Simulation summary

Pt3Se4Te2 (Cm), isolated sheet, 2 layers by r²SCAN+D3(BJ) -> energy of cleavage 0.55 J m-2
PtHfSe2Te2 (Cm), isolated sheet, 1 layer by r²SCAN+D3(BJ)-ATM -> energy of cleavage 0.28 J m-2
ThNI (P4/nmm), isolated sheet, 1 layer by rVV10 -> energy of cleavage 0.36 J m-2
BiCuSeTe (R-3m), isolated sheet, 1 layer by r²SCAN+D3(BJ) -> energy of cleavage 0.30 J m-2
PtSnSe4 (C2/m), isolated sheet, 2 layers by optB88-vdW -> energy of cleavage 0.38 J m-2
Cr2Ta2O11 (R-3m), isolated sheet, 1 layer by rVV10 -> energy of cleavage 0.38 J m-2
ZrS2I2 (C2/m), isolated sheet, 4 layers by HSE06+D3 -> energy of cleavage 0.15 J m-2
AsP (R-3m), sheet, 2 layers by BEEF-vdW -> energy of cleavage 0.09 J m-2
NpSe3 (P21/m), sheet, 2 layers by rVV10 -> energy of cleavage 0.37 J m-2
CdCl2 (R-3m), sheet, 2 layers by rev-vdW-DF2 -> energy of cleavage 0.20 J m-2
TlCaSCl (R3m), isolated sheet, 3 layers by optB88-vdW -> energy of cleavage 0.76 J m-2
MgSnSi2O6 (R3), sheet, 1 layer by rev-vdW-DF2 -> energy of cleavage 0.19 J m-2
LaFAt2 (R3m), sheet, 4 layers by PET-MAD-S 1.6+D3(BJ) (machine-learned potential) -> energy of cleavage 0.30 J m-2
NbTe2 (P-6m2), isolated sheet, 3 layers by r²SCAN+D3(BJ) -> energy of cleavage 0.53 J m-2
TiHf2Se6 (P-31m), isolated sheet, 2 layers by r²SCAN+D3(BJ) -> energy of cleavage 0.38 J m-2
Ga2InTe3 (Cm), isolated sheet, 1 layer by r²SCAN+rVV10 -> energy of cleavage 0.25 J m-2